First-principles data

- R-3 Ba2BiSbO6 (0001)/P-3m1 HfS2 (0001): r2SCAN+rVV10 with HSE06 band edges valence offset (film less substrate) 1.53 eV, conduction offset (film less substrate) 2.39 eV
- PbCPH6Br3 [Pm]: HSE06 hybrid DFT calculated band gap 2.45 eV
- rubidium lithium bromide RbLiBr2 [Immm]: DFT-LDA mean electron mass 0.35 electron masses
- Mg-Pt-Cu compound Mg2PtCu [I-4m2]: r2SCAN meta-GGA volume 15.3 Å³ per atom
- InSiTe3 [P-31m]: r2SCAN+rVV10 barrier to sliding 1.91 meV/Å²
- V2MoIr [P4/mmm]: GGA-PBEsol density of states within about 0.2 eV of the Fermi level 1.073 states/eV per atom, mean Fermi velocity 3.176 10⁵ m/s, shear modulus (Hill average) 100.6 GPa, Young's modulus (Hill average) 268.7 GPa, elastic constant C11 414.2 GPa, elastic constant C12 192.5 GPa
- Ge5Se4Te [I4/mmm]: PET-MAD-S 1.6 (machine-learned potential) (remark: without LO-TO splitting) top optical phonon 169 cm⁻¹
- emplectite BiCuS2: r2SCAN + spin-orbit coupling (remark: The undoped crystal's own electrons and holes change the coefficient by 10 μV/K or more up to 10¹⁹ per cm³ at 600 K and up to 10²⁰ at 900 K, and the second set's often at heavier doping and lower temperature too. Those values, of which some even have their sign reversed, hang on the gap, and on giving electrons and holes the same relaxation time. r2SCAN usually makes a gap too narrow) undoped Seebeck coefficient (c, 300 K) -733 μV/K, undoped Seebeck coefficient (c, 600 K) -342 μV/K, undoped Seebeck coefficient (c, 900 K) -187 μV/K